Computed values

Cd7HgSe7Te (P3m1) by PBEsol → cell volume (16 atoms) 465.1 Å³
CuMg30ZnO32 (copper magnesium zinc oxide) (P4/mmm) by r²SCAN+U → unit cell volume (Z = 1) 595.8 Å³
CdZn3Se4 (I-42m) by Stillinger-Weber (force field) → cell volume V 382.6 Å³, number of formula units Z 2
Zn2TeS (Cm) by r2SCAN → cell volume V 380.0 Å³, number of formula units Z 4, volume per atom 23.75 Å³
intermetallic PtCo2 (Cmcm) by r2SCAN → cell volume V (12 atoms) 150.2 Å³
AgNa2Cl3 (P-3m1) by PBEsol0 → conventional cell volume (Z = 1) 127.7 Å³
KO2Cl (Cmcm) by PBEsol → conventional cell volume 285.6 Å³, number of formula units Z 4, volume per atom 17.85 Å³
intermetallic Ca3Ag (P-6m2) by PBEsol → cell volume V 137.2 Å³, number of atoms in the cell 4